First-principles data

[r2SCAN+rVV10] HgGeS [No. 59], (012)-oriented surface, top layer Ge, then Hg: vertical relaxation of surface germanium (negative towards the centre of the slab) = -0.09 Å
[GFN1-xTB (tight binding)] SnPbSi₆C₄Ge₄ [No. 38]: near-Fermi-level density of states (DOS, window half-width ≈ 0.4 eV) = 0.220 states/eV per atom
[r2SCAN meta-GGA] InHfS₂ [No. 160]: mean Bader basin volume V_Bader of In = 30.8 Å^3, mean Bader basin volume V_Bader of Hf = 12.2 Å^3, mean Bader basin volume V_Bader of S = 25.9 Å^3
[r2SCAN meta-GGA] CaRu₂Ga₂C [No. 123]: Bader partial charge averaged over Ca sites = 1.40 e, Bader partial charge averaged over Ru sites = -0.15 e, Bader partial charge averaged over Ga sites = -0.06 e, Bader partial charge averaged over C sites = -0.97 e